r2SCAN meta-GGA predicts that interstitial Ti in melt-quenched amorphous tantalum-oxygen (28.6 at.% Ta and 71.4 at.% O) (site average, Fermi energy at the valence-band edge, ω-Ti reference) (remark: the same calculation in HSE06 failed its lab check; a learned potential made the glass) has a ΔEf (charge state +4) of -12.34 eV, a ΔEf (charge state +3) of -9.87 eV, a ΔEf (charge state +2) of -6.88 eV, a ΔEf (charge state +1) of -3.62 eV and a ΔEf (charge state 0) of 0.04 eV.

HSE06 hybrid DFT gives a H-on-N substitution in melt-quenched amorphous silicon-nitrogen-oxygen (40 at.% Si, 40 at.% N and 20 at.% O) (mean across sites, Fermi energy at the valence band edge, with molecular H2 and molecular N2 as reference states) (remark: this method failed its lab check in oxides; a learned potential made the glass; a lower structure may be missing) a ΔEf (charge state +2) of 0.45 eV, a ΔEf (charge state +1) of 2.04 eV, a ΔEf (charge state 0) of 3.46 eV and a ΔEf (charge state -1) of 7.25 eV.